Calculated properties

We ran DFT (r2SCAN) on Y4Ge3Si (Pmm2) and found that its elastic constant C44 is 57.4 GPa, its elastic constant C55 is 42.9 GPa and its elastic constant C66 is 99.2 GPa. When SrLaMnNbO6 (Pc) is calculated with r2SCAN+U, the elastic constant C11 is 242 GPa, the elastic constant C12 is 106 GPa, the elastic constant C13 is 113 GPa, the elastic constant C22 is 210 GPa, the elastic constant C23 is 106 GPa and the elastic constant C33 is 225 GPa. When CuKS₄Tb₂ (Cmcm) is calculated with DFT (r2SCAN), the elastic constant C44 is 26.9 GPa, the elastic constant C55 is 32.6 GPa and the elastic constant C66 is 44.9 GPa. When Ca₂MgS₄Y (P2/m) is calculated with DFT (r2SCAN), the elastic constant C44 is 58.8 GPa, the elastic constant C55 is 55.9 GPa, the elastic constant C66 is 47.5 GPa, the elastic constant C15 is -11.2 GPa, the elastic constant C25 is 12.2 GPa and the elastic constant C35 is 1.1 GPa. When diplatinum silicide (P-62m) is calculated with DFT (r2SCAN), the elastic constant C11 is 254 GPa, the elastic constant C12 is 242 GPa, the elastic constant C13 is 186 GPa, the elastic constant C33 is 245 GPa and the elastic constant C44 is 93.6 GPa. We ran DFT (r2SCAN) on CaGe(BO3)2 (C2/c) and found that its elastic constant C11 is 204 GPa, its elastic constant C12 is 148 GPa, its elastic constant C13 is 99.3 GPa, its elastic constant C22 is 318 GPa, its elastic constant C23 is 81.6 GPa and its elastic constant C33 is 177 GPa. We ran DFT (r2SCAN) on Hf₃Ni₇ (P-1) and found that its elastic constant C45 is -1.5 GPa, its elastic constant C46 is 11.8 GPa and its elastic constant C56 is -21.8 GPa. When BCl₁₄Zr₆ (Cmce) is calculated with DFT (r2SCAN), the elastic constant C44 is 23.5 GPa, the elastic constant C55 is 22.0 GPa and the elastic constant C66 is 11.2 GPa. We ran DFT (r2SCAN) on Cu₃Ga₃Se₈Si (P-4) and found that its elastic constant C16 is 0.2 GPa. When BaLaON (Pca21) is calculated with DFT (r2SCAN), the elastic constant C44 is 31.6 GPa, the elastic constant C55 is 35.0 GPa and the elastic constant C66 is 7.7 GPa. We ran DFT (r2SCAN) on AgLaNb₂O₇ (I-4m2) and found that its elastic constant C11 is 272 GPa, its elastic constant C12 is 36.0 GPa, its elastic constant C13 is 77.6 GPa, its elastic constant C33 is 118 GPa, its elastic constant C44 is 6.5 GPa and its elastic constant C66 is 61.4 GPa. We ran DFT (r2SCAN) on Ag₂Ca₃In₉ (Immm) and found that its elastic constant C44 is 31.5 GPa, its elastic constant C55 is 21.5 GPa and its elastic constant C66 is 29.5 GPa. We ran DFT (r2SCAN) on Fe₂Ge₂Mn (Pmma) and found that its elastic constant C44 is 63.0 GPa, its elastic constant C55 is 58.5 GPa and its elastic constant C66 is 75.4 GPa. When InLa₂Mg₃Ni₂ (Cm) is calculated with DFT (r2SCAN), the elastic constant C46 is 3.0 GPa. We ran DFT (r2SCAN) on MoRhV₂ (Cmcm) and found that its elastic constant C44 is 108 GPa, its elastic constant C55 is 103 GPa and its elastic constant C66 is 105 GPa. When Al₂AuIr₂MnTi₂ (P-4m2) is calculated with DFT (r2SCAN), the elastic constant C11 is 347 GPa, the elastic constant C12 is 119 GPa, the elastic constant C13 is 176 GPa, the elastic constant C33 is 286 GPa, the elastic constant C44 is 123 GPa and the elastic constant C66 is 64.4 GPa. We ran r2SCAN+rVV10 on Ce₂K₃S₆Sr (C2/m) and found that its elastic constant C46 is 8.4 GPa. When Sr5Mg4In (P4/mmm) is calculated with DFT (r2SCAN), the elastic constant C11 is 31.3 GPa, the elastic constant C12 is 17.6 GPa, the elastic constant C13 is 18.2 GPa, the elastic constant C33 is 30.4 GPa, the elastic constant C44 is 23.8 GPa and the elastic constant C66 is 21.5 GPa. When InPt₆Sc₅ (Immm) is calculated with DFT (r2SCAN), the elastic constant C44 is 54.9 GPa, the elastic constant C55 is 26.5 GPa and the elastic constant C66 is 44.0 GPa. When Y6SnSi2Te3 (C2/m) is calculated with r2SCAN+rVV10, the elastic constant C46 is -9.2 GPa. When La₂MgNi₂ (P4/mbm) is calculated with DFT (r2SCAN), the elastic constant C11 is 71.9 GPa, the elastic constant C12 is 49.0 GPa, the elastic constant C13 is 46.3 GPa, the elastic constant C33 is 85.3 GPa, the elastic constant C44 is 27.5 GPa and the elastic constant C66 is 28.0 GPa. We ran DFT (r2SCAN) on B₄Co₄Y (P4₂/n) and found that its elastic constant C16 is 20.3 GPa. When LiH3As2O7 (C2/m) is calculated with DFT (r2SCAN), the elastic constant C44 is 33.9 GPa, the elastic constant C55 is 38.0 GPa, the elastic constant C66 is 20.0 GPa, the elastic constant C15 is -3.3 GPa, the elastic constant C25 is 3.5 GPa and the elastic constant C35 is 6.6 GPa. When InLa₃Sn₄ (Fmm2) is calculated with DFT (r2SCAN), the elastic constant C44 is 31.6 GPa, the elastic constant C55 is 31.3 GPa and the elastic constant C66 is 43.4 GPa. When C₃MoV₂W (Cm) is calculated with DFT (r2SCAN), the elastic constant C44 is 151 GPa, the elastic constant C55 is 183 GPa, the elastic constant C66 is 174 GPa, the elastic constant C15 is 23.0 GPa, the elastic constant C25 is 0.6 GPa and the elastic constant C35 is 71.9 GPa. When Ca3Pd2Pt (Cmmm) is calculated with DFT (r2SCAN), the elastic constant C11 is 104 GPa, the elastic constant C12 is 41.4 GPa, the elastic constant C13 is 56.4 GPa, the elastic constant C22 is 103 GPa, the elastic constant C23 is 56.2 GPa and the elastic constant C33 is 86.2 GPa. When BrClCsCu₂I (P2₁/m) is calculated with r2SCAN+rVV10, the elastic constant C46 is 1.9 GPa. We ran r2SCAN+rVV10 on C₁₂H₁₂N₂O₄ (P-1) and found that its elastic constant C24 is 5.6 GPa, its elastic constant C25 is 1.7 GPa, its elastic constant C26 is 5.4 GPa, its elastic constant C34 is 17.6 GPa, its elastic constant C35 is 23.7 GPa and its elastic constant C36 is 8.2 GPa. We ran DFT (r2SCAN) on AgO₄PdSb (Imma) and found that its elastic constant C11 is 141 GPa, its elastic constant C12 is 55.1 GPa, its elastic constant C13 is 108 GPa, its elastic constant C22 is 271 GPa, its elastic constant C23 is 98.1 GPa and its elastic constant C33 is 197 GPa. When InPd₅Se₂ (I4/mmm) is calculated with r2SCAN+rVV10, the elastic constant C11 is 142 GPa, the elastic constant C12 is 68.8 GPa, the elastic constant C13 is 40.4 GPa, the elastic constant C33 is 50.6 GPa, the elastic constant C44 is 23.0 GPa and the elastic constant C66 is 63.0 GPa. We ran PBEsol+U on In₂O₅V (Pna2₁) and found that its elastic constant C11 is 245 GPa, its elastic constant C12 is 116 GPa, its elastic constant C13 is 132 GPa, its elastic constant C22 is 257 GPa, its elastic constant C23 is 146 GPa and its elastic constant C33 is 334 GPa. We ran r2SCAN+rVV10 on C₁₆H₁₈Cs₂N₄O₁₂V₂ (P-1) and found that its elastic constant C24 is -2.2 GPa, its elastic constant C25 is -1.3 GPa, its elastic constant C26 is 4.2 GPa, its elastic constant C34 is -1.6 GPa, its elastic constant C35 is -2.6 GPa and its elastic constant C36 is -0.2 GPa.